First-principles data

1. RbOH·H2O (Cmc21), holes: r²SCAN+SOC (remark: The holes are so heavy that they may hop rather than move in bands, which the calculation assumes) Seebeck coefficient at 600 K and a carrier concentration of 1e+18 cm⁻³ 908 μV K⁻¹, Seebeck coefficient at 600 K and a carrier concentration of 1e+19 cm⁻³ 710 μV K⁻¹, Seebeck coefficient at 600 K and a carrier concentration of 1e+20 cm⁻³ 511 μV K⁻¹, Seebeck coefficient at 600 K and a carrier concentration of 1e+21 cm⁻³ 312 μV K⁻¹
2. La2GaN3 (C2/c), electrons: r²SCAN+SOC Seebeck coefficient at 600 K and a carrier concentration of 1e+18 cm⁻³ -670 μV K⁻¹, Seebeck coefficient at 600 K and a carrier concentration of 1e+19 cm⁻³ -473 μV K⁻¹, Seebeck coefficient at 600 K and a carrier concentration of 1e+20 cm⁻³ -282 μV K⁻¹, Seebeck coefficient at 600 K and a carrier concentration of 1e+21 cm⁻³ -118 μV K⁻¹
3. CuN3 (I41/amd), holes: r²SCAN+SOC (remark: The undoped crystal's own electrons and holes change the coefficient by 10 μV/K or more up to 10¹⁸ per cm³ at 900 K, and the second set's often at heavier doping and lower temperature too. Those values hang on the gap, and on giving electrons and holes the same relaxation time. r2SCAN usually makes a gap too narrow. HSE06 gives these bands a gap of 2.03 eV) Seebeck coefficient at 600 K and a carrier concentration of 1e+18 cm⁻³ 641 μV K⁻¹, Seebeck coefficient at 600 K and a carrier concentration of 1e+19 cm⁻³ 443 μV K⁻¹, Seebeck coefficient at 600 K and a carrier concentration of 1e+20 cm⁻³ 254 μV K⁻¹, Seebeck coefficient at 600 K and a carrier concentration of 1e+21 cm⁻³ 116 μV K⁻¹
4. SrPO3F (P21/c, No. 14), conduction-band electrons: r²SCAN+SOC Seebeck coefficient at 600 K and a carrier concentration of 1e+18 cm⁻³ -492 μV K⁻¹, Seebeck coefficient at 600 K and a carrier concentration of 1e+19 cm⁻³ -296 μV K⁻¹, Seebeck coefficient at 600 K and a carrier concentration of 1e+20 cm⁻³ -122 μV K⁻¹
5. ErBi2O4Br (P4/mmm), holes: HSE06 Seebeck coefficient at 600 K and a carrier concentration of 1e+18 cm⁻³ 662 μV K⁻¹, Seebeck coefficient at 600 K and a carrier concentration of 1e+19 cm⁻³ 464 μV K⁻¹, Seebeck coefficient at 600 K and a carrier concentration of 1e+20 cm⁻³ 272 μV K⁻¹, Seebeck coefficient at 600 K and a carrier concentration of 1e+21 cm⁻³ 118 μV K⁻¹
6. BaV2O6 (P-31m, No. 162), p-type transport: r²SCAN+SOC Seebeck coefficient at 600 K and a carrier concentration of 1e+18 cm⁻³ 627 μV K⁻¹, Seebeck coefficient at 600 K and a carrier concentration of 1e+19 cm⁻³ 430 μV K⁻¹, Seebeck coefficient at 600 K and a carrier concentration of 1e+20 cm⁻³ 245 μV K⁻¹, Seebeck coefficient at 600 K and a carrier concentration of 1e+21 cm⁻³ 129 μV K⁻¹
7. LiMg2RuH7 (P63/mmc), electrons: HSE06+SOC Seebeck coefficient at 600 K and a carrier concentration of 1e+18 cm⁻³ -672 μV K⁻¹, Seebeck coefficient at 600 K and a carrier concentration of 1e+19 cm⁻³ -474 μV K⁻¹, Seebeck coefficient at 600 K and a carrier concentration of 1e+20 cm⁻³ -280 μV K⁻¹, Seebeck coefficient at 600 K and a carrier concentration of 1e+21 cm⁻³ -117 μV K⁻¹
8. Y2P4O13 (C2221, No. 20), conduction-band electrons: HSE06+SOC Seebeck coefficient at 600 K and a carrier concentration of 1e+18 cm⁻³ -506 μV K⁻¹, Seebeck coefficient at 600 K and a carrier concentration of 1e+19 cm⁻³ -310 μV K⁻¹, Seebeck coefficient at 600 K and a carrier concentration of 1e+20 cm⁻³ -133 μV K⁻¹, Seebeck coefficient at 600 K and a carrier concentration of 1e+21 cm⁻³ -13 μV K⁻¹
9. Si2Te (Cmcm, No. 63), conduction-band electrons: r²SCAN+SOC (remark: The undoped crystal's own electrons and holes change the coefficient by 10 μV/K or more up to 10²⁰ per cm³ at 300 K, up to 10²⁰ at 600 K and up to 10²¹ at 900 K, and the second set's often at heavier doping and lower temperature too. Those values, of which some even have their sign reversed, hang on the overlap, and on giving electrons and holes the same relaxation time. r2SCAN can close a real gap. HSE06 gives these bands a gap of 0.05 eV) Seebeck coefficient at 600 K and a carrier concentration of 1e+18 cm⁻³ -10 μV K⁻¹, Seebeck coefficient at 600 K and a carrier concentration of 1e+19 cm⁻³ -13 μV K⁻¹, Seebeck coefficient at 600 K and a carrier concentration of 1e+20 cm⁻³ -41 μV K⁻¹, Seebeck coefficient at 600 K and a carrier concentration of 1e+21 cm⁻³ -82 μV K⁻¹
10. ordered Mg0.5Zn0.5S (Pmc21, No. 26), conduction-band electrons: HSE06+SOC Seebeck coefficient at 600 K and a carrier concentration of 1e+18 cm⁻³ -400 μV K⁻¹, Seebeck coefficient at 600 K and a carrier concentration of 1e+19 cm⁻³ -210 μV K⁻¹, Seebeck coefficient at 600 K and a carrier concentration of 1e+20 cm⁻³ -69 μV K⁻¹
11. ordered Hg0.2Cd0.8Te (R3m, No. 160), p-type transport: HSE06+SOC Seebeck coefficient at 600 K and a carrier concentration of 1e+18 cm⁻³ 503 μV K⁻¹, Seebeck coefficient at 600 K and a carrier concentration of 1e+19 cm⁻³ 308 μV K⁻¹, Seebeck coefficient at 600 K and a carrier concentration of 1e+20 cm⁻³ 135 μV K⁻¹, Seebeck coefficient at 600 K and a carrier concentration of 1e+21 cm⁻³ 55 μV K⁻¹
12. Ag2BeSiSe4 (I-4, No. 82), conduction-band electrons: HSE06+SOC Seebeck coefficient at 600 K and a carrier concentration of 1e+18 cm⁻³ -363 μV K⁻¹, Seebeck coefficient at 600 K and a carrier concentration of 1e+19 cm⁻³ -178 μV K⁻¹, Seebeck coefficient at 600 K and a carrier concentration of 1e+20 cm⁻³ -61 μV K⁻¹
13. Th2Re2Si2C (C2/m, No. 12), p-type transport: HSE06+SOC Seebeck coefficient at 600 K and a carrier concentration of 1e+18 cm⁻³ -17 μV K⁻¹, Seebeck coefficient at 600 K and a carrier concentration of 1e+19 cm⁻³ -16 μV K⁻¹, Seebeck coefficient at 600 K and a carrier concentration of 1e+20 cm⁻³ -10 μV K⁻¹, Seebeck coefficient at 600 K and a carrier concentration of 1e+21 cm⁻³ 42 μV K⁻¹
14. DyAsS (Pnma, No. 62), p-type transport: r²SCAN+SOC (remark: The undoped crystal's own electrons and holes change the coefficient by 10 μV/K or more up to 10¹⁹ per cm³ at 300 K, up to 10¹⁹ at 600 K and up to 10²⁰ at 900 K, and the second set's often at heavier doping and lower temperature too. Those values, of which some even have their sign reversed, hang on the gap, and on giving electrons and holes the same relaxation time. r2SCAN usually makes a gap too narrow. In the DFT code and without spin-orbit coupling, HSE06 gives these bands a gap of 0.03 eV) Seebeck coefficient at 600 K and a carrier concentration of 1e+18 cm⁻³ -69 μV K⁻¹, Seebeck coefficient at 600 K and a carrier concentration of 1e+19 cm⁻³ -15 μV K⁻¹, Seebeck coefficient at 600 K and a carrier concentration of 1e+20 cm⁻³ 66 μV K⁻¹
15. ZnPtO3 (R-3, No. 148), conduction-band electrons: r²SCAN+SOC Seebeck coefficient at 600 K and a carrier concentration of 1e+18 cm⁻³ -748 μV K⁻¹, Seebeck coefficient at 600 K and a carrier concentration of 1e+19 cm⁻³ -550 μV K⁻¹, Seebeck coefficient at 600 K and a carrier concentration of 1e+20 cm⁻³ -352 μV K⁻¹, Seebeck coefficient at 600 K and a carrier concentration of 1e+21 cm⁻³ -160 μV K⁻¹
16. SeS (C2, No. 5), conduction-band electrons: HSE06+SOC Seebeck coefficient at 600 K and a carrier concentration of 1e+18 cm⁻³ -652 μV K⁻¹, Seebeck coefficient at 600 K and a carrier concentration of 1e+19 cm⁻³ -455 μV K⁻¹, Seebeck coefficient at 600 K and a carrier concentration of 1e+20 cm⁻³ -265 μV K⁻¹, Seebeck coefficient at 600 K and a carrier concentration of 1e+21 cm⁻³ -110 μV K⁻¹
17. ordered ZnTe0.125Se0.875 (F-43m, No. 216), p-type transport: r²SCAN+SOC Seebeck coefficient at 600 K and a carrier concentration of 1e+18 cm⁻³ 587 μV K⁻¹, Seebeck coefficient at 600 K and a carrier concentration of 1e+19 cm⁻³ 390 μV K⁻¹, Seebeck coefficient at 600 K and a carrier concentration of 1e+20 cm⁻³ 204 μV K⁻¹, Seebeck coefficient at 600 K and a carrier concentration of 1e+21 cm⁻³ 74 μV K⁻¹
18. Mg4B6O13 (I-43m, No. 217), conduction-band electrons: HSE06+SOC Seebeck coefficient at 600 K and a carrier concentration of 1e+18 cm⁻³ -522 μV K⁻¹, Seebeck coefficient at 600 K and a carrier concentration of 1e+19 cm⁻³ -326 μV K⁻¹, Seebeck coefficient at 600 K and a carrier concentration of 1e+20 cm⁻³ -146 μV K⁻¹, Seebeck coefficient at 600 K and a carrier concentration of 1e+21 cm⁻³ -39 μV K⁻¹
19. CdZnSeS (P3m1), holes: r²SCAN+SOC Seebeck coefficient at 600 K and a carrier concentration of 1e+18 cm⁻³ 616 μV K⁻¹, Seebeck coefficient at 600 K and a carrier concentration of 1e+19 cm⁻³ 420 μV K⁻¹, Seebeck coefficient at 600 K and a carrier concentration of 1e+20 cm⁻³ 238 μV K⁻¹, Seebeck coefficient at 600 K and a carrier concentration of 1e+21 cm⁻³ 103 μV K⁻¹
20. C2H8NNaO6P2 (P-1, No. 2), conduction-band electrons: HSE06+SOC Seebeck coefficient at 600 K and a carrier concentration of 1e+18 cm⁻³ -554 μV K⁻¹, Seebeck coefficient at 600 K and a carrier concentration of 1e+19 cm⁻³ -357 μV K⁻¹, Seebeck coefficient at 600 K and a carrier concentration of 1e+20 cm⁻³ -172 μV K⁻¹, Seebeck coefficient at 600 K and a carrier concentration of 1e+21 cm⁻³ -41 μV K⁻¹
21. YSc3O6 (Ia-3, No. 206), p-type transport: r²SCAN+SOC Seebeck coefficient at 600 K and a carrier concentration of 1e+18 cm⁻³ 791 μV K⁻¹, Seebeck coefficient at 600 K and a carrier concentration of 1e+19 cm⁻³ 593 μV K⁻¹, Seebeck coefficient at 600 K and a carrier concentration of 1e+20 cm⁻³ 394 μV K⁻¹, Seebeck coefficient at 600 K and a carrier concentration of 1e+21 cm⁻³ 196 μV K⁻¹
22. ordered CdSiAs0.5P1.5 (C2, No. 5), p-type transport: HSE06+SOC Seebeck coefficient at 600 K and a carrier concentration of 1e+18 cm⁻³ 593 μV K⁻¹, Seebeck coefficient at 600 K and a carrier concentration of 1e+19 cm⁻³ 401 μV K⁻¹, Seebeck coefficient at 600 K and a carrier concentration of 1e+20 cm⁻³ 242 μV K⁻¹, Seebeck coefficient at 600 K and a carrier concentration of 1e+21 cm⁻³ 124 μV K⁻¹
23. Mg(AsF6)2 (P-1, No. 2), conduction-band electrons: r²SCAN+SOC Seebeck coefficient at 600 K and a carrier concentration of 1e+18 cm⁻³ -575 μV K⁻¹, Seebeck coefficient at 600 K and a carrier concentration of 1e+19 cm⁻³ -378 μV K⁻¹, Seebeck coefficient at 600 K and a carrier concentration of 1e+20 cm⁻³ -190 μV K⁻¹, Seebeck coefficient at 600 K and a carrier concentration of 1e+21 cm⁻³ -53 μV K⁻¹
24. cubic SrTiO3 (Pm-3m), electrons: r²SCAN+SOC Seebeck coefficient at 600 K and a carrier concentration of 1e+18 cm⁻³ -705 μV K⁻¹, Seebeck coefficient at 600 K and a carrier concentration of 1e+19 cm⁻³ -507 μV K⁻¹, Seebeck coefficient at 600 K and a carrier concentration of 1e+20 cm⁻³ -312 μV K⁻¹, Seebeck coefficient at 600 K and a carrier concentration of 1e+21 cm⁻³ -136 μV K⁻¹